First-principles data

We ran r2SCAN+U on NiTiF6 (R-3) (at 600 K) and found that its median mean free path of heat-carrying phonons is 6.5 nm, its median heat-carrier speed is 2.9 km/s and its median lifetime of heat-carrying phonons is 2.1 ps.
When D019 InTi₃ is calculated with r2SCAN, the minimum Ti–Ti interatomic distance is 2.92 Å and the shortest Ti–In distance is 2.94 Å.
When O vacancy in Y3CuO6 (P-1) (site 2i at 0.48 0.74 0.98, in equilibrium with the phases into which the crystal would decompose) is calculated with r2SCAN with HSE06 band edges (remark: further charges may be stable), the defect formation energy of the +2 charge state for EF at the valence band edge is -1.05 eV.
When chalcopyrite SnBeP₂ is calculated with r2SCAN, the mean net atomic charge of Be from Bader analysis is 1.60 e, the mean net atomic charge of Sn from Bader analysis is 1.01 e and the mean net atomic charge of P from Bader analysis is -1.31 e.
When Cs3Ba2PuO6 (C2/m) is calculated with r2SCAN, the E above hull is 0.0 meV per atom, the cohesive energy is 4.67 eV atom⁻¹, the crystallographic density Dx is 6.46 g cm⁻³ and the formation energy with SOC is -2.500 eV atom⁻¹.
When Ga₄InAgTe₈ (C2) (at T = 600 K) is calculated with r2SCAN+rVV10, the phonon thermal conductivity is 1.2 W/(m K), the monoisotopic lattice thermal conductivity is 1.2 W/(m K), the lattice thermal conductivity of a polycrystal with 100 nm grains is 0.85 W/(m K), the lattice thermal diffusivity αL is 0.93 mm²/s, the constant-volume volumetric heat capacity ρc_v is 1.30 MJ/(m³ K) and the mode-heat-capacity-weighted average anharmonic linewidth as a percentage of frequency is 3.1.
We ran r2SCAN on InGaF6 (P-31c) and found that its B0 is 45 GPa.
When Ga₇MnNd₈O₂₄ (P1̄) is calculated with r2SCAN+U, the E_form is -3.00 eV atom⁻¹.
We ran rVV10 on a substitutional gold impurity at the niobium site in niobium subcarbide (Nb₂C) (P3̄m1) (1 in every 18 substituted) and found that its mean density of states in a window of roughly ±0.4 eV centred on EF is 0.445 states/eV per atom.
We ran r2SCAN+rVV10 on Ce₂CsS₆ (Amm2) and found that its n(Cs 5p) per atom summed over filled states is 6.0, its Cs 5p-band center vs. EF (occupied states) is -9.05 eV, its n(Ce 5d) per atom summed over filled states is 2.0, its n(Ce 4f) per atom summed over filled states is 1.1, its Ce 4f-band center vs. EF (occupied states) is -1.01 eV and its n(S 3p) per atom summed over filled states is 4.4.
When PtSrF₆ (R3̄) is calculated with r2SCAN shifted to the HSE06 gap, the n⊥c (λ = 589 nm) is 1.58 and the refractive index along the c axis at 589 nm is 1.60.
When Cr₄GaNiS₈ (F4̄3m) is calculated with r2SCAN, the E above hull is 0.0 meV per atom, the cohesive energy is 4.20 eV atom⁻¹ and the crystallographic density Dx is 4.07 g cm⁻³.
When Ta4CoP (I422) is calculated with r2SCAN (remark: metallic, and in good metals electrons carry most of the heat), the Pugh ratio (K/G) is 1.73, the longitudinal wave velocity is 5.45 km/s, the vt is 3.12 km/s, the mean sound speed is 3.47 km/s, the θ_Debye is 415 K and the lower limit of lattice thermal conductivity is 1.1 W/(m K).
When Nb₇HfMgC₆As₄ (Pm) is calculated with r2SCAN, the rigidity modulus is 63 GPa and the tensile modulus is 166 GPa.
When the (001) surface plane of AgAs₂ (P2₁/c) (11.6 Å thick film) is calculated with PET-OMat-S (machine-learned potential), the surface energy σ is 0.62 J m-2.
When ReTbBa₂O₆ (Fm3̄m) is calculated with r2SCAN (remark: With all its spins parallel, the crystal lies 12 meV per spin above this order in r2SCAN, which is far more than in the model. So its spins don't follow the model, and none of these values can be relied on), the average spin moment ms per Re site including the moments it induces is 1.85 Bohr magnetons.
When Cs2TlCl3 (Immm) is calculated with WC, the calculated lowest direct band-gap energy E_dir is 4.045 eV.
When Hf6GeSb2 (P-62m) is calculated with r2SCAN, the position of the reflectivity dip is 390 nm and the R at the reflectance dip is 32 %.
When AlI3 (P21/c) is calculated with LAK, the a-axis length is 9.753 Å, the unit-cell parameter b is 6.193 Å, the c is 12.101 Å and the angle β between lattice vectors a and c is 107.95 deg.
We ran r2SCAN on PdRh₂Si (P4/mmm) and found that its Im ε_inter at ħω = 0.5 eV is 55, its Im ε_inter at ħω = 0.75 eV is 40, its Im ε_inter at ħω = 1 eV is 33, its Im ε_inter at ħω = 1.25 eV is 31, its Im ε_inter at ħω = 1.5 eV is 27 and its Im ε_inter at ħω = 2 eV is 19.
When the yttrium–yttrium complex (Y_Hf–Y_Hf) in polar orthorhombic hafnium dioxide (Pca2₁) is calculated with HSE06, the binding energy (positive means attraction) for (Y_Hf-Y_Hf)× formed from Y_Hf× + Y_Hf× is 0.30 eV and the binding energy (positive means attraction) for (Y_Hf-Y_Hf)′′ formed from Y_Hf′ + Y_Hf′ is -0.14 eV.
We ran HSE06 on Cl on O's site in ZrMo2O8 (C2/m) (site 4i at 0.39 0 0.63) and found that its luminescence band width at 300 K for capture of a hole by the defect with charge 0 is 0.75 eV.
When Ti6N (P-31m) is calculated with r2SCAN, the E_form is -0.60 eV atom⁻¹.
When TiMoCo3Pt3 (P-4m2) is calculated with EAM (force field), the Hill shear modulus is 59.50 GPa, the E_VRH is 163.4 GPa, the c11 is 252.2 GPa, the c12 is 196.3 GPa, the c13 is 193.5 GPa and the c33 is 254.8 GPa.